{"compound": "Mg4SnW2O12", "space_group": "R-3", "system": "temperature: 300", "method": "r²SCAN", "lattice thermal conductivity along the c axis at 300 K (BTE, r2SCAN) [W/m-K]": 7.23}
{"compound": "GaAl2P3", "space_group": "R3m", "system": "temperature: 300, grain: 20", "method": "r2SCAN+rVV10", "lattice thermal conductivity along the c axis at 300 K (BTE, r2SCAN) [W/m-K]": 37.73}
{"compound": "ZnGa2SiN4", "space_group": "Pmn21", "system": "temperature: 300", "method": "r²SCAN", "lattice thermal conductivity along the c axis at 300 K (BTE, r2SCAN) [W/m-K]": 74.42}
{"compound": "Zn2Be11S12", "space_group": "C2", "system": "temperature: 300", "method": "r²SCAN", "lattice thermal conductivity along the c axis at 300 K (BTE, r2SCAN) [W/m-K]": 4.67}
{"compound": "BeGa2O4", "space_group": "P21/m", "system": "temperature: 300", "method": "r²SCAN", "lattice thermal conductivity along the c axis at 300 K (BTE, r2SCAN) [W/m-K]": 14.61}
{"compound": "MgZnO2", "space_group": "R-3m", "system": "temperature: 300", "method": "r²SCAN", "lattice thermal conductivity along the c axis at 300 K (BTE, r2SCAN) [W/m-K]": 9.97}
{"compound": "Pt2SnSiSe2", "space_group": "R3", "system": "temperature: 300", "method": "r2SCAN+rVV10", "lattice thermal conductivity along the c axis at 300 K (BTE, r2SCAN) [W/m-K]": 10.85}
{"compound": "aluminum antimonate (AlSbO4)", "space_group": "I41md", "system": "temperature: 300", "method": "r²SCAN", "lattice thermal conductivity along the c axis at 300 K (BTE, r2SCAN) [W/m-K]": 31.66}
{"compound": "Cd2ZnBe7Te10", "space_group": "P-4m2", "system": "temperature: 300", "method": "r2SCAN+rVV10", "lattice thermal conductivity along the c axis at 300 K (BTE, r2SCAN) [W/m-K]": 2.98}
{"compound": "half-Heusler TiNiGe", "space_group": "F-43m", "system": "temperature: 300", "method": "r²SCAN", "lattice thermal conductivity along the c axis at 300 K (BTE, r2SCAN) [W/m-K]": 26.16}
{"compound": "sphalerite-type cadmium selenide", "system": "temperature: 300, grain: 50", "method": "r²SCAN", "lattice thermal conductivity along the c axis at 300 K (BTE, r2SCAN) [W/m-K]": 8.18, "κL/κL,bulk for a grain size of 50 nm (r2SCAN, 300 K) [%]": 31, "experiment": "CdSe (hexagonal, point group 6mm, P63mc): thermal conductivity 6.9 W/(m K) (single crystal, along c, 293 K)"}
{"compound": "Al2Ta6O11", "space_group": "P-3m1", "system": "temperature: 300", "method": "r²SCAN", "lattice thermal conductivity along the c axis at 300 K (BTE, r2SCAN) [W/m-K]": 17.90}